{"compound": "Co2Mn0.5Ta0.5Al", "space_group": "Fm-3m", "system": "disordered solid solution", "method": "r2SCAN", "mean nearest neighbour distances (Co–Mn) [Å]": 2.51, "mean nearest neighbour distances (Co–Ta) [Å]": 2.52}
{"compound": "Zn2VPO7", "space_group": "C2/m", "system": "disordered solid solution", "method": "r2SCAN", "mean nearest neighbour distances (V–O) [Å]": 1.71, "mean nearest neighbour distances (P–O) [Å]": 1.54}
{"compound": "Al0.933B0.067N", "space_group": "P6_3mc", "system": "disordered solid solution", "method": "r2SCAN", "mean nearest neighbour distances (Al–N) [Å]": 1.89, "mean nearest neighbour distances (B–N) [Å]": 1.67}
{"compound": "Co21GaTiB6", "space_group": "Fm-3m", "system": "disordered solid solution", "method": "r2SCAN", "mean nearest neighbour distances (Co–Ga) [Å]": 2.38, "mean nearest neighbour distances (Co–Ti) [Å]": 2.39}
{"compound": "Zr0.5Y0.5B12", "space_group": "Fm-3m", "system": "disordered solid solution", "method": "r2SCAN", "mean nearest neighbour distances (Zr–B) [Å]": 2.76, "mean nearest neighbour distances (Y–B) [Å]": 2.77}
{"compound": "Hf1.5Zr0.5CuSb3", "space_group": "P-4m2", "system": "disordered solid solution", "method": "r2SCAN", "mean nearest neighbour distances (Hf–Cu) [Å]": 2.97, "mean nearest neighbour distances (Hf–Sb) [Å]": 2.97, "mean nearest neighbour distances (Zr–Cu) [Å]": 3.00, "mean nearest neighbour distances (Zr–Sb) [Å]": 2.98}
{"compound": "Co0.5Pd1.5MnAl", "space_group": "Fm-3m", "system": "disordered solid solution", "method": "r2SCAN", "mean nearest neighbour distances (Co–Mn) [Å]": 2.57, "mean nearest neighbour distances (Co–Al) [Å]": 2.59, "mean nearest neighbour distances (Pd–Mn) [Å]": 2.65, "mean nearest neighbour distances (Pd–Al) [Å]": 2.64}
{"compound": "Gd0.375Y0.625TaO4", "space_group": "C2/c", "system": "disordered solid solution", "method": "r2SCAN", "mean nearest neighbour distances (Gd–O) [Å]": 2.39, "mean nearest neighbour distances (Y–O) [Å]": 2.37}
{"compound": "As2S2.833O0.167", "space_group": "P2_1/c", "system": "disordered solid solution", "method": "r2SCAN+rVV10", "mean nearest neighbour distances (As–S) [Å]": 2.28, "mean nearest neighbour distances (As–O) [Å]": 1.83}
{"compound": "Hf0.95Ti0.05O2", "space_group": "P2_1/c", "system": "disordered solid solution", "method": "r2SCAN", "mean nearest neighbour distances (Hf–O) [Å]": 2.14, "mean nearest neighbour distances (Ti–O) [Å]": 2.09}
{"compound": "CoRhMnGe", "space_group": "Fm-3m", "system": "disordered solid solution", "method": "r2SCAN", "mean nearest neighbour distances (Co–Mn) [Å]": 2.52, "mean nearest neighbour distances (Co–Ge) [Å]": 2.52, "mean nearest neighbour distances (Rh–Mn) [Å]": 2.58, "mean nearest neighbour distances (Rh–Ge) [Å]": 2.57}
{"compound": "Ta3B0.5Ga1.5", "space_group": "P4/mbm", "system": "disordered solid solution", "method": "r2SCAN", "mean nearest neighbour distances (Ta–B) [Å]": 2.55, "mean nearest neighbour distances (Ta–Ga) [Å]": 2.67, "mean nearest neighbour distances (B–B) [Å]": 2.07, "mean nearest neighbour distances (B–Ga) [Å]": 2.32, "mean nearest neighbour distances (Ga–Ga) [Å]": 2.40}
{"compound": "YTi0.25Al0.75O3", "space_group": "Pnma", "system": "disordered solid solution", "method": "r2SCAN+U", "mean nearest neighbour distances (Ti–O) [Å]": 2.02, "mean nearest neighbour distances (Al–O) [Å]": 1.92}
{"compound": "Ni0.5Ru0.5Al", "space_group": "Pm-3m", "system": "disordered solid solution", "method": "r2SCAN", "mean nearest neighbour distances (Ni–Al) [Å]": 2.53, "mean nearest neighbour distances (Ru–Al) [Å]": 2.54}
{"compound": "Mo0.5W0.5Se2", "space_group": "P6_3/mmc", "system": "disordered solid solution", "method": "r2SCAN+rVV10", "mean nearest neighbour distances (Mo–Se) [Å]": 2.53, "mean nearest neighbour distances (W–Se) [Å]": 2.53}
{"compound": "InP0.756Sb0.244", "space_group": "F-43m", "system": "random alloy", "method": "r2SCAN+rVV10", "mean nearest neighbour distances (In–P) [Å]": 2.57, "mean nearest neighbour distances (In–Sb) [Å]": 2.77}
{"compound": "Sc2S1.1Se1.9", "space_group": "Fddd", "system": "random alloy", "method": "r2SCAN", "mean nearest neighbour distances (Sc–S) [Å]": 2.60, "mean nearest neighbour distances (Sc–Se) [Å]": 2.70}